First-principles data

Fe3CoSi8 (iron cobalt silicide) (space group C2/m) by r²SCAN → unit cell volume (48 atoms) 593.3 Å³
Mg2B2O5 (space group P-1) by r²SCAN+rVV10 → unit cell volume (Z = 2) 169.2 Å³
Mn-Fe-Ni compound MnFe2Ni (space group I4/mmm) by MEAM (force field) → unit cell volume (Z = 2) 94.53 Å³
SrSn2P2 (strontium tin phosphide) (space group P63/mmc) by r²SCAN → unit cell volume (Z = 2) 316.4 Å³
BaLaAlO4 (barium lanthanum aluminum oxide) (space group I4mm) by GGA-PBEsol → unit cell volume (14 atoms) 186.5 Å³, volume per atom 13.32 Å³
InGaTe3 (indium gallium telluride) (space group Cc) by GGA-PBEsol → unit cell volume 655.2 Å³, number of formula units Z 4
rhodochrosite (manganese carbonate) by r²SCAN → unit cell volume (hexagonal axes) 306.3 Å³, number of atoms in the cell 30
TaNbTe4 (space group P1) by r²SCAN+D4 → unit cell volume 485.3 Å³, number of formula units Z 3
Cr5P4I4 (space group P3m1) by GGA-PBEsol → unit cell volume (13 atoms) 269.4 Å³
Mg-Pd-In compound Mg5PdIn2 (space group I4/mmm) by mBEEF → unit cell volume (16 atoms) 319.4 Å³, volume per atom 19.96 Å³
MgLa2O4 (magnesium lanthanum oxide) (space group Imma) by r²SCAN → unit cell volume 443.9 Å³, number of formula units Z 4
Mn2O3 (space group Pbca) by PBE+D3 (remark: D3 may have made this false) → unit cell volume (80 atoms) 833.6 Å³